Crystal	Symmetry	Functional	Long-wavelength refractive index	Electronic part of the relative permittivity (εel)	Index of refraction at 589 nm	Δn(λ → ∞)	Birefringence (λ = 589 nm)	Direct absorption edge (α = 1 μm⁻¹) [eV]
CsCaVS₄	P2₁/m	r2SCAN+rVV10 shifted to the HSE06 gap	2.31	5.33	2.54	0.076	0.120	2.72